* Pd2NiIn (P4/mmm), on the lattice of Pd2AuIn: PBEsol elastic constant C12 71.75 GPa, elastic constant C13 84.14 GPa, elastic constant C33 133.5 GPa, elastic constant C44 55.42 GPa, largest spin moment on one atom 0.505 μB, Poisson's ratio (Hill average) 0.319
* CaYAl3O7 (Cmm2): r²SCAN + SOC valence spin splitting 0.00 meV, conduction spin splitting 0.00 meV
* Ti5VGa6 (Immm): r2SCAN nearest neighbours (Ti–Ga) 2.74 Å, nearest neighbours (Ti–V) 2.74 Å, nearest neighbours (Ga–Ga) 2.76 Å, nearest neighbours (Ti–Ti) 2.77 Å
* strontium pyrovanadate (C2/m), at 300 K: r2SCAN frequency below which heat is carried (90%) 176 cm-1